Simulation summary

[r²SCAN] Rb in I41/amd: unscreened intraband plasma energy = 3.72 eV, first (lowest) plasmon energy = 3.24 eV, width of the transparency window above the plasmon = 13.78 eV, −Re(ε)/Im(ε) at a wavelength of 633 nm = 5.6, solar absorptivity of the opaque material = 16 %, visible light transmittance of a 10 nm film = 95 % [lab value: Rb (Im-3m): plasma energy = 3.65 eV (from optical plasma edge, core polarisation neglected)]
[r²SCAN] CrPt2Zn in I4/mmm: unscreened intraband plasma energy = 3.61 eV, lowest principal unscreened plasma frequency = 3.01 eV, first (lowest) plasmon energy = 20.53 eV, −Re(ε)/Im(ε) at a wavelength of 633 nm = 0.06, solar absorptivity of the opaque material = 38 %, visible light transmittance of a 10 nm film = 13 %